Simulation summary

Task: estimate the r²SCAN result for orthorhombic V2Ru2CoNiPt2 (Pmmm) ((1,1) superlattice).
Answer: E_f -0.3 eV/atom

Q: What does r²SCAN+rVV10 give for orthorhombic Rb2LiNbTe4 (Fddd)?
A: The electric field gradient Vzz at Rb is -2.30 ×10²¹ V/m², the quadrupole asymmetry parameter for rubidium is 0.99, the Rb NQCC (absolute value) is 7.42 MHz, the highest zero-field quadrupole resonance frequency of the Rb nuclei is 4.28 MHz, the electric field gradient Vzz at Li is -0.061 ×10²¹ V/m² and the quadrupole asymmetry parameter for lithium is 0.27.

Q: What does r²SCAN+rVV10 with HSE06 band edges give for tetragonal Ca4P2O (110) on cubic titanium cobalt antimonide (110)?
A: The valence band offset Ev(Ca4P2O) − Ev(TiCoSb) is -0.51 eV and the conduction band offset Ec(Ca4P2O) − Ec(TiCoSb) is 0.12 eV.

Task: estimate the r²SCAN result for tetragonal LaFe2Ga2B (P4/mmm).
Answer: electron occupation of the 5d subshell per lanthanum atom 2.3, occupied La 5d band center relative to the Fermi level -2.62 eV, electron occupation of the 4f subshell per lanthanum atom 0.2, occupied La 4f band center relative to the Fermi level -1.90 eV, electron occupation of the 3d subshell per iron atom 6.7 and occupied Fe 3d band center relative to the Fermi level -2.55 eV

Q: What does r²SCAN give for KRh2SbAs (I4mm)?
A: The average interband contribution to Im(ε) in the 800–2500 nm range is 9.5.

Q: What does r²SCAN give for cubic PtCu (Pm-3m)?
A: The mean atomic volume is 13 Å3/atom.

Q: What does r²SCAN give for Cr4SnSe8 (R-3m)?
A: The modulus of elasticity in shear is 25.4 GPa, the Young's modulus is 63.5 GPa, the Poisson's ratio is 0.25, the density ρ is 5.29 g/cc, the B is 39.2 GPa and the elastic anisotropy (universal index) is 0.69.

Task: estimate the r²SCAN+U result for chrysoberyl-type BeCr2O4.
Answer: E_f -2.6 eV/atom

Q: What does r²SCAN + SOC give for monoclinic Na2Zn2TeO6 (C2/m)?
A: The valence-band spin splitting is 0.00 meV, the valence-band spin-splitting strength αv is 0.00 eV Å, the spin-orbit-induced spin splitting in the conduction band is 0.00 meV and the SOC-induced spin-splitting parameter α (conduction band) is 0.00 eV Å.

Q: What does r²SCAN+rVV10 give for amorphous Ge8S65Te27 (remark: a learned potential made the glass)?
A: The static dielectric constant ε0 is 12.5.

Task: estimate the r²SCAN result for orthorhombic CsPb2F7 (Cmmm).
Answer: density of electronic states at εF 0.24 per eV per atom

Q: What does r²SCAN+U give for trigonal MnGeTeO6 (P-31c) (at a temperature of 300 K)?
A: The wavenumber below which modes carry 50% of the heat in a polycrystal with 100 nm grains is 101 cm^-1 and the wavenumber below which modes carry 90% of the heat in a polycrystal with 100 nm grains is 273 cm^-1.

Q: What does r²SCAN+U give for Mg30NiCrO32 (P4/mmm)?
A: The E_hull is 31 meV/atom and the density ρ is 3.76 g/cc.

Task: estimate the r²SCAN result for the tetragonal Ni2RhP (110) surface (I-4).
Answer: workfunction 4.9 eV

Q: What does r²SCAN give for orthorhombic Cu2Si (Cmcm)?
A: The bulk elastic modulus is 153 GPa.

Q: What does MACE-MPA-0 (machine-learned potential) give for the orthorhombic CaZnIn4 (110) surface (Cmcm) (8.6 Å thick film)?
A: The specific surface energy is 0.5 J/m².

Q: What does PBEsol give for tetragonal AgAuGaAlTe4 (I-4) (temperature: 300)?
A: The κL in the highest-conductivity direction (BTE, PBEsol, 300 K) is 1.09 W/mK, the directionally averaged isotopically pure lattice thermal conductivity κ_lat at room temperature from the Boltzmann transport equation with the PBEsol functional is 1.05 W/mK, the 4ph share of the total scattering rate of heat-carrying phonons in a PBEsol phonon BTE calculation at room temperature is 27.3 %, the phonon mean free path at 50% cumulative lattice thermal conductivity at room temperature (BTE, PBEsol) is 50.0 nm, the a-axis lattice thermal conductivity at room temperature (BTE, PBEsol) is 1.09 W/mK and the κL along b at room temperature (BTE, PBEsol) is 1.09 W/mK.

Task: estimate the HSE06+D3(BJ) result for monoclinic HfZrSTeSe2 (Pm) (-1.5% equibiaxial strain in (100)) (remark: doubtful).
Answer: calculated bandgap energy 0.3 eV

Task: estimate the r²SCAN+U result for tetragonal Sr4Mn3O10 (I4/mmm).
Answer: electron effective mass for density of states calculations 1.4 mₑ, electron effective density of states (Nc) at room temperature 4e+19 cm^-3, energy offset of the next same-spin conduction band 0.00 eV, effective mass of holes 1.7 mₑ, mdh* 2.3 mₑ and effective DOS Nv (T = 300 K) 8.8e+19 cm^-3

Task: estimate the r²SCAN result for monoclinic AgZnInSe3 (Cm).
Answer: bulk elastic modulus 55 GPa

Q: What does r²SCAN give for tetragonal ZnCo4S5 (I-4m2)?
A: The magnetization M is 0.0 μB per atom.

Q: What does r²SCAN give for orthorhombic Mg6Pt2Au (Immm)?
A: The calculated bandgap energy is 0.0 eV.

Q: What does r²SCAN give for orthorhombic NbFe2B4 (Immm)?
A: The E_f is -0.5 eV/atom.

Q: What does r²SCAN give for monoclinic CsRb2NpF6 (C2/m)?
A: The mean atomic volume is 24 Å3/atom.

Q: What does OFR2 give for tetragonal Mn2TiSi (P4/mmm)?
A: The mean atomic volume is 12 Å3/atom.

Task: estimate the r²SCAN result for TiGeSi (Cmcm) (spin-orbit: if heavy).
Answer: r2SCAN resistivity of a square wire of width 8 nm at room temperature, including any spin-orbit correction 34.6 micro-ohm cm

Task: estimate the MACE-MPA-0 (machine-learned potential) result for Au2CdGeTe4 (Amm2).
Answer: E_f -0.1 eV/atom

Q: What does r²SCAN give for tetragonal YMnCuGe2 (I-4m2)?
A: The ρλ along the worst axis is 22.1 ×10⁻¹⁶ Ω m² and the current spin polarisation P is 50 %.

Task: estimate the r²SCAN result for LaY2NO2 (P-3m1).
Answer: density ρ 6.617 g/cc, mean nearest-neighbour distance 2.412 Å, a-axis lattice constant 3.455 Å, c-axis length 8.806 Å and average distance from the Y site to its 6 nearest neighbors 2.387 Å

Task: estimate the r²SCAN+rVV10 result for amorphous Ta57Zr43 oxide (remark: a learned potential made the glass; this method failed its lab check; its conductivities tend to be low).
Answer: 600 K thermal conductivity by the Allen-Feldman (AF) method 0.985 W/mK

Task: estimate the r²SCAN result for rhombohedral MgCN2 (R-3m).
Answer: elastic compliance sum S11 + S12 at 0 K 5.61 1/TPa, elastic compliance constant s13 at T = 0 K -0.80 1/TPa and elastic compliance constant s33 at T = 0 K 2.79 1/TPa

Q: What does r²SCAN give for tetragonal La2Pd3P4 (P-4m2)?
A: The bulk elastic modulus is 117 GPa.